formula  symmetry  theory  incompressibility [GPa]
Li6MoN4  P42/nmc, #137  r²SCAN  89